DFT results

formula & symmetry & system & theory & remark & result \\
\hline
C20H22N2O10 & P-1, No. 2 & - & r2SCAN+rVV10 & - & computed least direct gap 2.19 eV \\
CsGa3 & I-4m2, No. 119 & p-type conduction & r2SCAN+SOC & The undoped crystal's own electrons and holes change the coefficient by 10 μV/K or more up to 10¹⁹ per cm³ at 600 K and up to 10²⁰ at 900 K, and the second set's often at heavier doping and lower temperature too. Those values hang on the gap, and on giving electrons and holes the same relaxation time. r2SCAN usually makes a gap too narrow. HSE06 gives these bands a gap of 0.43 eV & Seebeck coefficient at 900 K (doping 1e+18 per cm³) 35 μV/K; Seebeck coefficient at 900 K (doping 1e+19 per cm³) 85 μV/K; Seebeck coefficient at 900 K (doping 1e+20 per cm³) 246 μV/K; Seebeck coefficient at 900 K (doping 1e+21 per cm³) 105 μV/K \\
hexagonal MoN(11-20) on top of orthorhombic PdF4(100) & - & - & r2SCAN+rVV10 & - & shortest distance across 1.99 Å; interface dipole -6.09 eV \\
ordered Mg0.25Cd0.75Te & I-42m, No. 121 & +1.5% biaxial (110) strain at constant perpendicular cell length & DFT-HSE06 & - & computed band gap 1.77 eV \\